Simulation summary

According to r²SCAN+SOC, sodium chromium hafnium sulfide (NaCrHfS₄) [P2/m, No. 10] has a magnetocrystalline anisotropy K of 0.0048 MJ/m³ and a magnetic anisotropy ΔE of 0.0045 meV per magnetic atom. According to r²SCAN+U and PBEsol+U, strontium nickel iridium oxide (Sr₂NiIrO₆) [P1, No. 1] (remark: signs depend on the cell's orientation) has a piezoelectric stress coefficient e21 of -0.05 C/m², a piezoelectric stress coefficient e22 of 0.05 C/m², a piezoelectric stress coefficient e23 of -0.05 C/m², a piezoelectric stress coefficient e24 of 0.03 C/m², a piezoelectric stress coefficient e25 of 0.08 C/m² and a piezoelectric stress coefficient e26 of -0.53 C/m². According to r²SCAN, KCuHfSe2S [Cmcm] has an energy above the hull (EAH) of 0.0 meV/atom, a cohesion energy of 4.55 eV/atom, a D_calc of 5.71 g/cm^3 and a spin-orbit-corrected formation energy per atom of -1.360 eV/atom. According to r²SCAN, SnSbO₂Br [Cmcm, No. 63] has an occupation n_5p per Sb atom of 1.5, an occupied Sb 5p band center relative to the valence band maximum of -4.40 eV, an occupation n_2p per O atom of 5.0, an occupied O 2p band center relative to the valence band maximum of -4.36 eV, an occupation n_4p per Br atom of 5.5 and an occupied Br 4p band center relative to the valence band maximum of -2.29 eV. According to r²SCAN+U, CaLaMnSnO₆ [P1, No. 1] has a hydrostatic pressure coefficient of the energy gap of -21.1 meV/GPa, a theoretical band-gap deformation potential dE_g/d ln V of 3.26 eV, a theoretical rate of change of the minimum vertical gap with the natural logarithm of volume of 2.54 eV, a d ln μ/d ln V of the magnetic moment μ of 0.21 and a hydrostatic bulk modulus of 154 GPa. At the r²SCAN level, bismuth platinum oxide (BiPtO₃) [P2₁/m, No. 11] shows an occupation n_2p per O atom of 4.9 and an occupied O 2p band center relative to the valence band maximum of -4.34 eV. At the r²SCAN with HSE06 band edges level, Gd on Bi's site in Bi2TeO6 [P21/c] (remark: 4f levels left out) shows a (+/0) defect level above the top of the valence band of 1.00 eV, a (+/0) defect level below the bottom of the conduction band of 3.91 eV, a (0/2-) defect level above the top of the valence band of 3.60 eV and a (0/2-) defect level below the bottom of the conduction band of 1.32 eV. At the r²SCAN level, barium gallium germanide (Ba₅Ga₅Ge) [P6̄m2, No. 187] (remark: metallic, and in good metals electrons carry most of the heat) shows a Pugh ratio (K/G) of 1.62, a compressional wave velocity of 3.28 km s⁻¹, a transverse sound velocity of 1.90 km s⁻¹, an average elastic wave velocity vm of 2.11 km s⁻¹, a TD of 202 K and a theoretical minimum κL of 0.41 W/mK. According to r²SCAN+SOC, holes in Ba3Sn2 [P43212] (remark: The undoped crystal's own electrons and holes change the coefficient by 10 μV/K or more up to 10¹⁹ per cm³ at 600 K and up to 10²⁰ at 900 K, and the second set's often at heavier doping and lower temperature too. Those values, of which some even have their sign reversed, hang on the gap, and on giving electrons and holes the same relaxation time. r2SCAN usually makes a gap too narrow. HSE06 gives these bands a gap of 0.71 eV) has a S (900 K, doping 1e+18 cm⁻³) of -97 μV K⁻¹, a S (900 K, doping 1e+20 cm⁻³) of 293 μV K⁻¹ and a S (900 K, doping 1e+21 cm⁻³) of 163 μV K⁻¹. According to GGA-PBEsol, B-Ta2O5 [C2/c] has an E_form of -2.91 eV/atom. When Ta2O5 (phase not stated) is measured, the formation enthalpy is -2091.6 kJ/mol, or -3.0969 eV/atom (298 K). According to GGA-PBEsol, Na₃MoO₃F₃ [R3, No. 146] (-4.5% biaxial strain in the (0001) plane) has an E_strain of 17.46 meV/atom and a mean in-plane normal stress in the tension-positive convention of -4.829 GPa. At the r²SCAN level, the (001) surface plane of lanthanum yttrium sulfide (LaY₅S₆) [C2/m, No. 12] (a half-occupied layer of LaY₂ termination above 3 S) shows a scalar surface stress ½ Tr f (positive if tensile) of 0.3 N/m. At the r²SCAN+rVV10 level, Cs2CuBrCl3 [I4mm] shows a site-projected magnetic moment of Cu of 0.57 μ_B and a site-projected magnetic moment of Br of 0.08 μ_B. According to r²SCAN+U+rVV10, MnAl₂I₆Cl₂ [C2/m, No. 12] has a magnitude of the Al quadrupole coupling constant of 3.59 MHz, a highest nuclear quadrupole resonance frequency of aluminum of 1.01 MHz, an electric field gradient Vzz at Cl of 13.2 ×10²¹ V/m², an electric field gradient asymmetry η at the chlorine nucleus of 0.31, a magnitude of the Cl quadrupole coupling constant of 26.2 MHz and a highest nuclear quadrupole resonance frequency of chlorine of 13.3 MHz. At the r²SCAN+D3(BJ)-ATM level, In5As2P3 [R3m] (remark: doubtful: it includes the strain energy of another functional's geometry) shows an E_form of -0.36 eV/atom. At the r²SCAN+rVV10 with HSE06 band edges level, tetragonal AgAlSe₂(110) with a monoclinic Ba₃As₁₄(010) overlayer shows a VBM of the film relative to the substrate of 0.23 eV and a CBM of the film relative to the substrate of -0.33 eV.